{"formula": "CaCo2Si2", "sg": "I4/mmm", "case": "-2.4% (001) biaxial strain", "xc": "PBEsol", "minimum optical phonon frequency ω_min at the Γ point (imaginary modes negative) [cm⁻¹]": 222.5}
{"formula": "MoVSe4", "sg": "P-6m2", "case": "on the lattice of MoVS4", "xc": "r2SCAN+rVV10", "minimum optical phonon frequency ω_min at the Γ point (imaginary modes negative) [cm⁻¹]": 41.58}
{"formula": "Li2BaSe2", "sg": "P-3m1", "case": "with the lattice vectors of Li2BaS2", "xc": "PBEsol", "minimum optical phonon frequency ω_min at the Γ point (imaginary modes negative) [cm⁻¹]": 104.5}
{"formula": "ordered MgS0.2Te0.8", "sg": "I-4", "xc": "PBEsol", "minimum optical phonon frequency ω_min at the Γ point (imaginary modes negative) [cm⁻¹]": 58.50, "mean electronic dielectric constant ε_∞": 5.450, "mean long-wavelength refractive index": 2.334, "optical birefringence (extraordinary minus ordinary)": -0.005}